DFT results

LaAlGe [I4$_1$md] by r2SCAN meta-GGA => cell volume 282.1 Å³, number of formula units Z 4, volume per atom 23.51 Å³
MgMo$_3$S$_4$ [P$\bar{1}$] by r2SCAN meta-GGA => volume of the unit cell 283.7 Å³, number of atoms in the cell 16
Mo3SnTe8 [P-6m2] by rev-vdW-DF2 => cell volume 317.1 Å³, number of atoms in the cell 12
Sr$_8$CuN$_4$ [R$\bar{3}$m] by N12 => unit cell volume (hexagonal axes) 1078 Å³, number of atoms in the cell 39
Ba$_4$SeTe$_3$ [Cmmm] by SevenNet-0 (machine-learned potential) => cell volume V 662.3 Å³, number of formula units Z 2
NaLaZr$_2$O$_6$ [Fm$\bar{3}$m] by DFT-LDA => unit cell volume 539.8 Å³, number of formula units Z 4
Rh$_8$Ge [I4/mmm] by PET-OMat-S (machine-learned potential) => cell volume V 254.2 Å³, number of formula units Z 2
K$_5$CuSbAs [R3m] by optPBE-vdW => unit-cell volume (hexagonal axes) 814.3 Å³, number of formula units Z 3